Computed values

PBEsol+DMFT predicts that cubic BaNbO3 has a Sommerfeld parameter γ of 4.575 mJ/(mol K²).